Calculated properties

a search for other structures (LDA, from learned potentials' guesses) run on Na3TlGeO4 (P212121, no. 19) finished: height above the crystal of the lowest other structure that a search finds = -52 meV per atom